First-principles data

Cu (111) on top of rock salt-type BaO (110) was studied in r2SCAN+rVV10 (remark: this method failed a lab check: a work of adhesion's change between two substrates), where its work of separation equals 1.05 J/m2, its Wad (capped at 2γ_metal) equals 1.05 J/m2 and its equilibrium contact angle equals 116 degrees.